DFT results

Formula & Space group & Functional & Plasma energy [eV] & vF,rms [×10⁵ m/s] & Resistivity–mean free path product (ρλ) [×10⁻¹⁶ Ω m²] & ωp,min [eV] & Maximum plasma energy ħω_p [eV] & Product of bulk resistivity and mean free path (ρ0λ) along the optimal axis [×10⁻¹⁶ Ω m²] \\
\hline
SrPdCuGa2 & No. 129 & r²SCAN & 5.05 & 6.03 & 13.0 & 4.21 & 5.42 & 10.6 \\